Computed values

Q: What does r2SCAN give for wolframite-type MoMgO$_4$?
A: The density ρ is 4.69 g/cm3, the formation energy ΔE$_{cp}$ relative to the most competing phases is 6 meV per atom and the E$_{coh}$ per atom is 5.60 eV atom⁻¹.

Task: estimate the r2SCAN result for Ga$_4$PtSc (Cmcm).
Answer: density ρ 8.35 g/cm3, formation energy ΔE$_{cp}$ relative to the most competing phases 39 meV per atom, E$_{coh}$ per atom 4.12 eV atom⁻¹ and N(E$_F$) 0.26 per eV per atom